r²SCAN predicts that Fe2RuPt9 (P4/mmm) has a states at the Fermi level per eV per atom of its element (Fe 3d) of 0.52, a states at the Fermi level per eV per atom of its element (Ru 4d) of 0.77 and a states at the Fermi level per eV per atom of its element (Pt 5d) of 0.77.

r²SCAN gives ZnMgSc4 (P4/mmm) a states at the Fermi level per eV per atom of its element (Sc 3d) of 0.77 and a states at the Fermi level per eV per atom of its element (Zn 3d) of 0.011.

r²SCAN gives Fe3MnW2 (R-3m) a states at the Fermi level per eV per atom of its element (W 5d) of 0.79, a states at the Fermi level per eV per atom of its element (Mn 3d) of 0.59 and a states at the Fermi level per eV per atom of its element (Fe 3d) of 0.65.

r²SCAN predicts that Sn3PtIrRhLa3 (P-6) has a states at the Fermi level per eV per atom of its element (La 5d) of 0.53, a states at the Fermi level per eV per atom of its element (La 4f) of 0.075, a states at the Fermi level per eV per atom of its element (Rh 4d) of 0.42, a states at the Fermi level per eV per atom of its element (Ir 5d) of 0.43, a states at the Fermi level per eV per atom of its element (Pt 5d) of 0.18 and a states at the Fermi level per eV per atom of its element (Sn 5s) of 0.018.

r²SCAN gives SnInAu (F-43m) a states at the Fermi level per eV per atom of its element (Au 5d) of 0.087, a states at the Fermi level per eV per atom of its element (In 5s) of 0.13, a states at the Fermi level per eV per atom of its element (In 5p) of 0.23, a states at the Fermi level per eV per atom of its element (Sn 5s) of 0.075 and a states at the Fermi level per eV per atom of its element (Sn 5p) of 0.33.

r²SCAN predicts that CuPd5Ni2 (I4/mmm) has a states at the Fermi level per eV per atom of its element (Ni 3d) of 1.04, a states at the Fermi level per eV per atom of its element (Pd 4d) of 0.51 and a states at the Fermi level per eV per atom of its element (Cu 3d) of 0.22.

r²SCAN gives Zr5Pt (Cm) a states at the Fermi level per eV per atom of its element (Zr 4d) of 1.16 and a states at the Fermi level per eV per atom of its element (Pt 5d) of 0.27.

r²SCAN predicts that Ni2Co4V (P1) has a states at the Fermi level per eV per atom of its element (V 3d) of 0.85, a states at the Fermi level per eV per atom of its element (Co 3d) of 0.81 and a states at the Fermi level per eV per atom of its element (Ni 3d) of 0.60.

r²SCAN predicts that Al4IrCeSi2 (P4/mmm) has a states at the Fermi level per eV per atom of its element (Ce 5d) of 0.30, a states at the Fermi level per eV per atom of its element (Ce 4f) of 0.92, a states at the Fermi level per eV per atom of its element (Ir 5d) of 0.056, a states at the Fermi level per eV per atom of its element (Al 3p) of 0.14 and a states at the Fermi level per eV per atom of its element (Si 3p) of 0.15.

r²SCAN predicts that PrOs4As12 (Im-3) has a states at the Fermi level per eV per atom of its element (Pr 5d) of 0.15, a states at the Fermi level per eV per atom of its element (Os 5d) of 0.86, a states at the Fermi level per eV per atom of its element (As 4s) of 0.011 and a states at the Fermi level per eV per atom of its element (As 4p) of 0.37.

r²SCAN gives RhNiCa (Imma) a states at the Fermi level per eV per atom of its element (Ca 3d) of 0.10, a states at the Fermi level per eV per atom of its element (Ni 3d) of 0.77 and a states at the Fermi level per eV per atom of its element (Rh 4d) of 0.77.

r²SCAN gives DyAu2In (Fm-3m) a states at the Fermi level per eV per atom of its element (Dy 5d) of 0.65, a states at the Fermi level per eV per atom of its element (Au 5d) of 0.084, a states at the Fermi level per eV per atom of its element (In 5s) of 0.035 and a states at the Fermi level per eV per atom of its element (In 5p) of 0.45.

r²SCAN predicts that RhNi14Mo (Amm2) has a states at the Fermi level per eV per atom of its element (Mo 4d) of 1.08, a states at the Fermi level per eV per atom of its element (Ni 3d) of 1.10 and a states at the Fermi level per eV per atom of its element (Rh 4d) of 0.59.

r²SCAN predicts that ZnAg2Ca6 (Fmmm) has a states at the Fermi level per eV per atom of its element (Ca 3d) of 0.75, a states at the Fermi level per eV per atom of its element (Ag 4d) of 0.039 and a states at the Fermi level per eV per atom of its element (Zn 3d) of 0.005.

r²SCAN predicts that BiNbZr2 (P4/mmm) has a states at the Fermi level per eV per atom of its element (Zr 4d) of 0.57, a states at the Fermi level per eV per atom of its element (Nb 4d) of 0.73, a states at the Fermi level per eV per atom of its element (Bi 6s) of 0.039 and a states at the Fermi level per eV per atom of its element (Bi 6p) of 0.18.

r²SCAN predicts that VAuGa (P4/nmm) has a states at the Fermi level per eV per atom of its element (V 3d) of 1.19, a states at the Fermi level per eV per atom of its element (Au 5d) of 0.087, a states at the Fermi level per eV per atom of its element (Ga 4s) of 0.034 and a states at the Fermi level per eV per atom of its element (Ga 4p) of 0.23.